Formula	Symmetry	System	Functional	Remark	Result
BaV₂F₁₂ (barium vanadium fluoride)	C2, monoclinic	-	r2SCAN+rVV10	-	elastic tensor component C46 -0.3 GPa
intermetallic Fe₅RuIr₆	Immm, orthorhombic	-	r2SCAN meta-GGA	-	μ0M 0.12 T; spin polarization at EF 4 %
WOI₂	C2/m, monoclinic	-	r2SCAN+rVV10	-	calculated band gap 0.0 eV
MgNb₂O₆ (magnesium niobium oxide)	C2/m, monoclinic	-	r2SCAN meta-GGA	-	elastic tensor component C11 197 GPa; elastic tensor component C12 79.9 GPa; elastic tensor component C13 80.0 GPa; elastic tensor component C22 260 GPa; elastic tensor component C23 65.4 GPa; elastic tensor component C33 154 GPa
AgScHfSe2S2	P4122	(110) surface, slab: large	the study of adsorption in HSE06+D4 (starting from r2SCAN's structures)	-	HSE06-D4 adsorption energy of CO -0.72 eV
Sr3ZnSi2	P21/c	-	r2SCAN meta-GGA	-	mh at 5° to [100] 2.4 m_0; mh* along b 3.0 m_0; valence-band hole effective mass at an angle of 5° to the reciprocal axis c* 3.5 m_0
AgCu₂BiF₈ (silver copper bismuth fluoride)	I-4, tetragonal	-	PET-MAD-S 1.6 (machine-learned potential)	-	average volume per atom 13 Å3/atom
orthorhombic BaZnOS(010)/rhombohedral AlF₃(11-20) stack	-	-	r2SCAN+rVV10 with HSE06 band edges	-	valence band offset of the film with respect to the substrate 6.31 eV; conduction band offset of the film with respect to the substrate -1.06 eV
SnGeO₃	R-3, rhombohedral	-	r2SCANh	doubtful: it includes the strain energy of another functional's geometry	mixing enthalpy with respect to R-3 Sn₂O₃ and R-3 Ge₂O₃ 95.38 meV per atom
Rb₂YCl₅ (rubidium yttrium chloride)	Pnma, orthorhombic	-	r2SCAN+rVV10	-	E_hull 0.0 meV per atom; cohesive energy Ec 4.15 eV per atom; D_calc 3.22 g/cm³
ZrTi₂AuN (zirconium titanium gold nitride)	P4/mmm, tetragonal	-	r2SCAN meta-GGA	-	zirconium 4d occupation number per atom 3.0; EF-referenced center of mass of the occupied Zr 4d partial DOS -2.60 eV; titanium 3d occupation number per atom 2.8; EF-referenced center of mass of the occupied Ti 3d partial DOS -1.90 eV; gold 5d occupation number per atom 9.5; EF-referenced center of mass of the occupied Au 5d partial DOS -5.11 eV
BaNi2TiO6	C2/m	-	r2SCAN+U	-	calculated direct gap Eg^dir 1.04 eV